Simulation summary

Ba3LaS4 in P2/c (temperature: 300 K) was studied in r2SCAN+rVV10, where its cubic force at classical thermal amplitudes (% of harmonic) equals 19, its percentage contribution of four-phonon processes to the scattering of heat-carrying phonons equals 12 and its coherence contribution to lattice thermal conductivity in percent equals 2.
Within hybrid DFT (HSE06), Ti4IrRh3As4 in P-43m (lattice fixed to that of Hf4IrRh3As4) is found to have a theoretical Eg (direct) of 1.467 eV.